Simulation summary

At the r2SCAN+rVV10 level, a-Zr0.47La0.28Y0.25O1.73 (remark: a learned potential made the glass; this method failed its lab check; its conductivities tend to be low) shows a 100 K thermal conductivity by the Allen-Feldman (AF) method of 0.436 W/(m·K), a 150 K thermal conductivity by the Allen-Feldman (AF) method of 0.605 W/(m·K), a 200 K thermal conductivity by the Allen-Feldman (AF) method of 0.721 W/(m·K), a 250 K thermal conductivity by the Allen-Feldman (AF) method of 0.799 W/(m·K), a 400 K thermal conductivity by the Allen-Feldman (AF) method of 0.914 W/(m·K) and a 500 K thermal conductivity by the Allen-Feldman (AF) method of 0.947 W/(m·K).
According to r2SCAN+U, ZnInMoO4 [Imma] (T = 300 K) has a κL along a of 23 W/(m·K), a phonon thermal conductivity along b of 20 W/(m·K) and a LTC along the c-axis of 22 W/(m·K).
At the r²SCAN level, YBi2SbO8 [Cmmm] shows a bandwidth of hyperbolic dispersion of 0.51 eV and a mean interband ε″ (800–2500 nm) of 3.6.
According to r2SCAN+rVV10, NaLa6OsI12 [R-3] has a second-order elastic constant C11 of 33.8 GPa, a second-order elastic constant C12 of 11.0 GPa, a second-order elastic constant C13 of 10.6 GPa, a second-order elastic constant C33 of 25.6 GPa, a second-order elastic constant C44 of 11.6 GPa and a second-order elastic constant C14 of 4.8 GPa.
According to r²SCAN, ZrCo2Zn [P4/mmm] has an average Bader volume of Zr of 12.9 Å³, an average Bader volume of Co of 14.4 Å³ and an average Bader volume of Zn of 13.5 Å³.
At the r²SCAN level, Na3AgS2 [Ibam] (T = 300 K) shows a lattice thermal conductivity along the a axis within a single 100 nm grain of 1.4 W/(m·K), a phonon thermal conductivity in the b direction inside one 100 nm grain of 1.3 W/(m·K) and a lattice contribution to the thermal conductivity along c within one grain of size 100 nm of 1.3 W/(m·K).
At the r²SCAN level, ScGeS [P4/nmm] (in the YGeS lattice) shows an average distance from each atom to its closest neighbor of 2.715 angstrom and a ⟨d⟩ from the Sc site to its 9 NNs of 2.995 angstrom.
According to r²SCAN, Ta6FeIr [Pm-3] has an atomic volume of 16.7 Å3/atom.
At the HSE06 with spin–orbit coupling level, holes in suredaite (PbSnS3) shows a Seebeck coefficient (1e+18 cm⁻³ doping, 600 K) of 597 μV K⁻¹, a Seebeck coefficient (1e+19 cm⁻³ doping, 600 K) of 399 μV K⁻¹, a Seebeck coefficient (1e+20 cm⁻³ doping, 600 K) of 205 μV K⁻¹ and a Seebeck coefficient (1e+21 cm⁻³ doping, 600 K) of 42 μV K⁻¹.
At the r2SCAN+rVV10 with HSE06 band edges level, tetragonal BaSrTi2O6(100) [perovskite (110)] with a cubic MgAl2O4(110) overlayer shows a valence-band offset (MgAl2O4 minus BaSrTi2O6) of -0.457 eV and a conduction-band offset (MgAl2O4 minus BaSrTi2O6) of 3.51 eV.
According to r2SCAN+rVV10, Cu(111) deposited on Hf-terminated SrHfO3(101) (orthorhombic perovskite structure) (remark: this method failed a lab check: a work of adhesion's change between two substrates) has an interfacial work of separation of 1.23 J/m², an interfacial work of adhesion (bounded above by 2γ of the metal) of 1.23 J/m² and a contact angle θ of 110 degrees.
At the HSE level, the Al_Mg defect (8-fold site) in Mg4Sc5Au [P4/mmm] (1 out of 16) shows a density of electronic states g(E) within roughly 0.4 eV on either side of the Fermi level of 0.645 states/eV per atom.
According to r2SCAN+rVV10 shifted to the HSE06 gap, Ge8Te7Se [R3m] has a long-wavelength limit of the optical refractive index n∞ of 5.69, an ion-clamped dielectric constant of 32.4, an optical constant n at 589 nm of 5.76, a long-wavelength Δn of 0.497, a birefringence (λ = 589 nm) of 0.620 and a direct absorption onset at α = 1 μm⁻¹ of 0.92 eV.
According to r²SCAN, SrPt2B2C [I4/mmm] has a ρλ product along the least favorable axis of 29.7 ×10⁻¹⁶ Ω m².
According to HSE06 with spin–orbit coupling, NbSe2Br2 [C2/m] has an intrinsic thermopower at 900 K with a scattering rate proportional to the density of states of -504 μV K⁻¹.
According to r²SCAN, Zn7O2(AsO6)(AsO4) [Imma] has an energy above the convex hull of 0.0 meV per atom, an atomisation energy per atom of 3.96 eV/atom and a mass per unit volume of 5.93 g/cc.